Computed values

Calculations on YCuW2O8 (space group P-1) with r²SCAN yield an occupation n_2p per O atom of 4.9 and a barycentre of the filled part of the O 2p band referenced to the valence band edge E_v of -4.88 eV.